Simulation summary

ScGe2(010) (Cmcm)/Bi2TeO6(010) (Cmce) by r2SCAN+rVV10 with HSE06 band edges (remark: this method failed a lab check: a barrier's change between two metals on one substrate) -> n-type Schottky barrier height 0.682 eV, p-type Schottky barrier height 2.28 eV
Cs2CuNbSe4 in Fddd, on the r2SCAN+rVV10 structure by LC-ωPBE -> calculated electronic band gap 7.20 eV